1. Cd₃MgSe₃Te (P3m1): PET-MAD-S 1.6 (machine-learned potential) unit cell volume (8 atoms) 239.2 Å³
2. BaFe2O4·H2O (P1): DFT (PBE) cell volume (Z = 1) 125.1 Å³
3. Sr2AgAuP2 (Pmma): r2SCAN meta-GGA cell volume 278.5 Å³, number of formula units Z 2, volume per atom 23.21 Å³
4. ZrGaAl₂ (I4/mmm): r2SCAN meta-GGA volume of the unit cell (16 atoms) 275.2 Å³
5. BaMgSbH (P4/nmm): HSE06 hybrid DFT unit cell volume (Z = 2) 205.1 Å³
6. T-YTaO4 (I41/a): DFT (PBE) unit cell volume 303.6 Å³, number of formula units Z 4, volume per atom 12.65 Å³
7. In₄AlSb₄As (Imm2): r2SCAN meta-GGA volume of the conventional unit cell 649.9 Å³, number of atoms in the cell 20, volume per atom 32.49 Å³
8. KRh₂P₂ (I4/mmm): r2SCAN meta-GGA volume of the conventional unit cell 199.8 Å³, number of atoms in the cell 10, volume per atom 19.98 Å³
9. TlSbS₃ (Pnma): r2SCAN meta-GGA volume of the conventional unit cell 498.2 Å³, number of atoms in the cell 20
10. Si₃Fe (Fm3̄m): DFT (PBE) unit cell volume 199.7 Å³, number of atoms in the cell 16
11. Hf₂Zr₂P (P3̄m1): r2SCAN+rVV10 volume of the unit cell 106.7 Å³, number of atoms in the cell 5
12. YFeSi (P4/nmm): PET-OMat-S (machine-learned potential) volume of the conventional unit cell (Z = 2) 106.1 Å³, volume per atom 17.68 Å³
13. Cd₃BiPAs₂ (P6̄m2): DFT (PBEsol) cell volume V 208.2 Å³, number of formula units Z 1, volume per atom 29.74 Å³
14. Sr₅PbNb₃₆O₉₆ (C2): r2SCAN meta-GGA unit cell volume 3580 Å³, number of formula units Z 2
15. Ti₅TaC₅ (C2/m): r2SCAN meta-GGA unit cell volume 247.3 Å³, number of formula units Z 2
16. AlAs (R-3m): SCAN cell volume (hexagonal axes, 6 atoms) 108.6 Å³
17. AuCu₄In₃ (Pmm2): r2SCAN meta-GGA volume of the unit cell (Z = 1) 144.8 Å³
18. BaPdSe₂ (Cmcm): r2SCAN meta-GGA unit-cell volume 460.2 Å³, number of formula units Z 4, volume per atom 28.76 Å³
19. CuAsSe₄ (C2/m): PET-OMAD-S (machine-learned potential) unit cell volume 235.6 Å³, number of atoms in the cell 12
20. Sr₁₀CoFe₄Mo₅O₃₀ (P1̄): r2SCAN+U unit-cell volume 623.5 Å³, number of atoms in the cell 50
21. LuNi₅ (P6/mmm): DFT (PBE) conventional cell volume (6 atoms) 80.24 Å³
22. La₃YO₆ (Cm): HSE06 hybrid DFT cell volume (20 atoms) 312.7 Å³
23. matlockite-type BaFCl (P4/nmm): PET-MAD-S 1.6 (machine-learned potential) unit-cell volume 140.7 Å³, number of formula units Z 2, volume per atom 23.45 Å³
24. MnAuSb (F4̄3m): BEEF-vdW unit cell volume (12 atoms) 277.0 Å³